sulphohalite (Na$_6$(SO$_4$)$_2$ClF) by HSE06 → calculated minimum direct band gap 6.72 eV, calculated electronic band gap E$_g$ with SOC included 6.72 eV
triclinic Pt$_8$PdCu$_2$ (P-1, No. 2), neutral palladium-on-copper antisite, 33-atom simulation cell, with respect to the elemental phases by PET-OMAD-S (machine-learned potential) → ΔE$_f$ 0.24 eV